First-principles data

With r2SCAN, we obtain for Mg2RuH4 [Cmcm] (at 300 K) a frequency at 50% cumulative lattice thermal conductivity for 100 nm grains of 95 cm-1 and a frequency at 90% cumulative lattice thermal conductivity for 100 nm grains of 230 cm-1.

With r2SCAN, we obtain for Mn2Er(10-11) surface [#194] (outermost layer a half-occupied layer of Mn, subsurface Mn and ErMn) a work function φ of 3.4 eV.

With r²SCAN+rVV10, we obtain for amorphous 57HfO2-35SiO2-8SrO (mol%) (remark: a learned potential made the glass) a mass density (ρ) of 6.46 g/cm^3.

Calculations on Ti2TaSiC4 [#156] with LDA (remark: doubtful: it includes the strain energy of another functional's geometry) yield a heat of formation of -0.1 eV atom⁻¹.

With r²SCAN+rVV10, we obtain for C8H8Ag2N4O5S [P-1] an EFG tensor eigenvalue Vzz for S of -1.27 ×10²¹ V/m², a quadrupole asymmetry parameter for sulfur of 0.29, a magnitude of e²qQ/h at the S site of 2.13 MHz and a S NQR frequency ν_NQR (highest line) of 1.08 MHz.

With r²SCAN+rVV10, we obtain for 1L-MoSi2N4 contacted by As(0001) an unrelaxed interfacial cleavage energy of 0.262 J/m2, an interlayer distance of 3.426 angstrom, a work function Φ of the contact of 4.577 eV and a change in vacuum level upon adsorption of the 2D material of -0.211 eV.

With r²SCAN and r²SCAN+rVV10, we obtain for Tl3PbCl5 [P41] an electronic dielectric constant of 4.59, a lattice contribution to the static dielectric constant of 24.7, a refractive index of 2.14, a birefringence Δn of 0.020, a below-gap reflectance of 0.132 and an electronic polarizability of 33.4 Å³ per formula unit.

With r²SCAN with HSE06 band edges, we obtain for a lanthanum-on-platinum antisite in PtLa2BaO5 [#127] (at the chemical potential limit most favorable to the defect) (remark: further charges may be stable) a formation energy with the Fermi level at midgap of 2.71 eV.

Calculations on a phosphorus dopant on a sulfur site in Zn2HgLiBS5 [#1] with the study of a defect (r²SCAN+rVV10, along one configuration coordinate) yield a width of the acceptor-related luminescence band at room temperature of 0.39 eV and a defect Huang-Rhys factor S of 11.8.

Calculations on MnCu2SiSe4 [#121] with r2SCAN yield an E above hull of 2 meV atom⁻¹, a cohesive energy of 3.74 eV atom⁻¹ and a calculated density of 5.04 g/cm^3.

Calculations on Sn2Te5 [C2/m] with r²SCAN+rVV10 yield a single-crystal elastic constant C44 of 14.6 GPa, a single-crystal elastic constant C55 of 10.9 GPa, a single-crystal elastic constant C66 of 11.8 GPa, a single-crystal elastic constant C15 of 7.3 GPa, a single-crystal elastic constant C25 of -5.8 GPa and a single-crystal elastic constant C35 of -1.2 GPa.

With HSE06, we obtain for CoCuP2O7 [#1] an electronic dielectric constant of 3.11, a refractive index of 1.76, a birefringence Δn of 0.087, a below-gap reflectance of 0.076 and an electronic polarizability of 11.9 Å³ per formula unit.